V3Cr [Fm-3m] by DFT (LDA) → volume of the conventional unit cell 192.4 Å³, number of atoms in the cell 16
YFe2Ge2 [I4/mmm] by DFT (LDA) (remark: doubtful) → volume of the conventional unit cell 150.8 Å³, number of formula units Z 2
Cu6As [R-3m] by DFT-r2SCAN → volume of the conventional unit cell (hexagonal axes, 21 atoms) 257.7 Å³
Ga5Al2P2As5 [R3m] by GFN1-xTB (tight binding) → volume of the conventional unit cell (hexagonal axes) 960.6 Å³, number of formula units Z 3